DFT results

| Compound | Space group | Functional | Result |
|---|---|---|---|
| Lu6ThPdGe2Si10 | Pm | DFT (r2SCAN) | net moment 0.00 μB/formula unit |
| MnFePtNi | Pmmm | WC | total spin moment 0.00 μB per formula unit |
| Li2HgI4 | P-4m2 | hybrid DFT (HSE06) | net magnetic moment 0.00 μB/formula unit |
| Ti3CuZn12 | P4/mmm | DFT (r2SCAN) | magnetic moment per formula unit 0.00 μB |
| LaLuAl2O6 | R32 | hybrid DFT (HSE06) | magnetic moment 0.00 μB/formula unit |
| Sc2SCl2 | C2/m | DFT (r2SCAN) | magnetic moment per formula unit 0.00 μB |
| ThCoSi3 | I4mm | DFT (r2SCAN) | magnetic moment per formula unit 0.00 μB |
| Ba4TiAs4 | P-43n | r2SCAN+rVV10 | magnetic moment 0.00 μB per formula unit |
| BiTeO4 | Cc | r2SCAN+rVV10 | magnetic moment per formula unit 0.00 μB |
| MgSi4C4 | P6_3/mmc | hybrid DFT (HSE06) | total spin moment per formula unit 0.00 μB |
| Co2FeInSe4 | I212121 | DFT (r2SCAN) | total spin moment 0.00 μB per formula unit |
| GaAlN2 | Pna21 | r2SCAN+rVV10 | net magnetic moment 0.00 μB/formula unit |
| ScAs3Se6 | C2/c | DFT (r2SCAN) | net magnetic moment 0.00 μB per formula unit |
| Ta10Sb5As2Te | Pm | rev-vdW-DF2 | magnetic moment 0.00 μB per formula unit |
| La18Pd15ZnSn14 | Amm2 | DFT (r2SCAN) | net magnetic moment per f.u. 0.00 Bohr magnetons |
| LiZnBO3 | C2/c | hybrid DFT (HSE06) | total magnetic moment 0.00 μB per formula unit |